First-principles data

r2SCAN run on TaAl2W6Ti3 (Imm2) finished: unit-cell volume (Z = 2) = 384.3 Å³, volume per atom = 16.01 Å³